First-principles data

Va_{O}-Si_{Hf} in monoclinic HfO2 (#14) was studied in PBE0 (remark: some electrons of Si_Hf–v_O(-4) may be the host's own), where its transition level ε(4-/2-) measured from the VBM equals 5.61 eV.